{"compound": "Sc2GeS5", "space_group": "C2/c", "method": "r2SCAN+rVV10", "unit cell volume (Z = 8) [Å³]": 1335, "volume per atom [Å³]": 20.86}
{"compound": "NbCuAu3As3", "space_group": "C2/m", "method": "r2SCAN+rVV10", "unit cell volume (Z = 8) [Å³]": 1110}
{"compound": "Co3Rh", "space_group": "Pm-3m", "method": "r2SCAN", "unit cell volume [Å³]": 47.56, "number of atoms in the cell": 4}
{"compound": "GaAlPdLaGe", "space_group": "C2", "method": "SevenNet-0 (machine-learned potential)", "unit cell volume [Å³]": 201.5, "number of formula units Z": 2}
{"compound": "C14H9Cu2N5S2", "space_group": "P2_1", "method": "r2SCAN+rVV10", "unit cell volume (Z = 2) [Å³]": 688.6}
{"compound": "AlB", "space_group": "R-3m", "method": "r2SCAN+rVV10", "unit cell volume (hexagonal axes, 12 atoms) [Å³]": 126.3}
{"compound": "Al4GaIn2As7", "space_group": "Imm2", "method": "PBE", "unit cell volume (28 atoms) [Å³]": 704.2}
{"compound": "MgLa2O2", "space_group": "I4/mmm", "method": "SevenNet-l3i5 (machine-learned potential)", "unit cell volume (Z = 2) [Å³]": 244.1}
{"compound": "GaB3Sb3As", "space_group": "Pmm2", "method": "PET-MAD-S 1.6 (machine-learned potential)", "unit cell volume [Å³]": 153.0, "number of atoms in the cell": 8}
{"compound": "GaS2", "space_group": "P-1", "method": "r2SCAN", "unit cell volume [Å³]": 142.3, "number of atoms in the cell": 6}
{"compound": "In5GaAs2Bi4", "space_group": "C2", "method": "PBEsol", "unit cell volume (24 atoms) [Å³]": 798.7}
{"compound": "In2Mg3Y", "space_group": "C2/m", "method": "r2SCAN", "unit cell volume (Z = 4) [Å³]": 576.0}
{"compound": "ordered PdSe0.5S1.5", "space_group": "P2_1", "method": "PBEsol", "unit cell volume [Å³]": 231.9, "number of atoms in the cell": 12}
{"compound": "Nb3TaC3", "space_group": "R3m", "method": "MACE-MPA-0 (machine-learned potential)", "unit cell volume (hexagonal axes) [Å³]": 263.1, "number of atoms in the cell": 21}
{"compound": "TlZn2Sb2", "space_group": "I4cm", "method": "r2SCAN", "unit cell volume (Z = 4) [Å³]": 526.2, "volume per atom [Å³]": 26.31}
{"compound": "Mn2Zr2O7", "space_group": "Ima2", "method": "PBE+U", "unit cell volume (Z = 4) [Å³]": 611.2}